orthorhombic NpSi (space group #63), (001)-oriented surface, outermost layer Si, subsurface 2 Np by r2SCAN meta-GGA → electron work function 4.0 eV
GaTi₂C MAX phase, (101̄1)-oriented surface, outermost layer C, subsurface Ga by r2SCAN meta-GGA → electron work function 4.5 eV
trigonal VMoC₂ (space group #164), (101̄0)-oriented surface, film 12.4 angstroms in thickness by DFT-LDA → electron work function 4.9 eV
UCuGa (space group P63/mmc), (0001) surface, ending in half a plane of U over CuGa by r2SCAN meta-GGA → electron work function 2.9 eV
monoclinic Hf₂CaN₃ (space group #12), (101̄)-oriented surface by r2SCAN meta-GGA → electron work function 1.6 eV
Y5NiAu4 (space group P4/mmm), (101) surface, 10.3 Å film by DFT (PBEsol) → electron work function 3.7 eV
orthorhombic AlPdCa (space group #57), (001)-oriented surface, outermost layer a half-occupied layer of Al, subsurface CaPd by r2SCAN meta-GGA → electron work function 3.6 eV
trigonal Co₃Zr₂Hf (space group #164), (101̄0)-oriented surface, film 7.7 angstroms in thickness by HISS (remark: doubtful) → electron work function 3.6 eV
BaNi3Ge2 (space group P63/mmc), (11-22) surface, no spin by r2SCAN meta-GGA → electron work function 3.0 eV
BiZnCu, Sn replacing Bi in a sheet, 1/8 substitution by r²SCAN+SOC (remark: doubtful) → electron work function 4.0 eV
hexagonal Pt₂IrY₃Mg₃ (space group #189), (101̄0)-oriented surface, film 6.3 angstroms in thickness by r2SCAN meta-GGA → electron work function 3.3 eV
Y4Mg3Ru2 (space group P2/m), (100) surface, ending in Mg over Y by r2SCAN meta-GGA → electron work function 2.9 eV
low-temperature Sn₂Ni₃, (100)-oriented surface, outermost layer Sn, subsurface NiSn by r2SCAN meta-GGA → electron work function 4.6 eV
orthorhombic CuPtY (space group #62), (102)-oriented surface by r2SCAN meta-GGA → electron work function 3.4 eV
orthorhombic Fe₄Tm₃Ge₄ (space group #71), (001)-oriented surface, outermost layer Tm, subsurface 2 Fe by r2SCAN meta-GGA → electron work function 3.1 eV
AlB2-type TiU₂, (101̄1)-oriented surface by r2SCAN meta-GGA → electron work function 3.8 eV
CsCl-type CoSc, (111)-oriented surface, outermost layer Co, subsurface Sc by r2SCAN meta-GGA → electron work function 3.4 eV
AuSn5P4 (space group I4/mmm), (100) surface, 3.9 Å film by HSEsol → electron work function 4.8 eV
L12-ordered Au₃Cu, (110)-oriented surface, outermost layer CuAu, subsurface 2 Au by r2SCAN meta-GGA → electron work function 4.6 eV
tetragonal Ga₂Y₂Mg (space group #127), (100)-oriented surface, film 3.7 angstroms in thickness by DFT-LDA → electron work function 3.3 eV
orthorhombic NiThGe₂ (space group #63), (131)-oriented surface, spin-paired calculation by r2SCAN meta-GGA → electron work function 3.9 eV
monoclinic Hf₃Fe₂Si₄ (space group #12), (010)-oriented surface, film 5.8 angstroms in thickness by DFT (PBEsol) → electron work function 4.5 eV
tetragonal AlAg₂ (space group #129), (100)-oriented surface, film 4.3 angstroms in thickness by WC → electron work function 4.3 eV
C16 FeZr₂, (110)-oriented surface, outermost layer a half-occupied layer of Zr, subsurface Zr by r2SCAN meta-GGA → electron work function 3.4 eV
tetragonal FeYGe (space group #139), (100)-oriented surface, film 4.0 angstroms in thickness by DFT (PBEsol) → electron work function 3.5 eV
tetragonal Ag₄Mg₃ (space group #139), (110)-oriented surface, outermost layer Ag4Mg3, subsurface Ag4Mg3 by r2SCAN meta-GGA → electron work function 4.1 eV
rhombohedral InTm₂Te (space group #166), (101̄4)-oriented surface by r2SCAN meta-GGA → electron work function 3.8 eV
orthorhombic Al₂IrHf (space group #63), (010)-oriented surface, film 19.1 angstroms in thickness by rev-vdW-DF2 → electron work function 3.8 eV
tetragonal Sn₂Rh (space group #140), (101)-oriented surface, film 4.2 angstroms in thickness by DFT-LDA → electron work function 4.6 eV
tetragonal Ti₄CO (space group #109), (101)-oriented surface, outermost layer O, subsurface Ti and Ti₂O by r2SCAN meta-GGA → electron work function 3.5 eV
monoclinic Ti₆C₅ (space group #12), (131)-oriented surface by r2SCAN meta-GGA → electron work function 4.0 eV
tetragonal CoGdC (space group #131), (101)-oriented surface by r2SCAN meta-GGA → electron work function 2.9 eV